CSiTiW (R3m) was studied in PBE, where its unit cell volume (hexagonal axes) equals 157.8 Å³ and its number of formula units Z equals 3.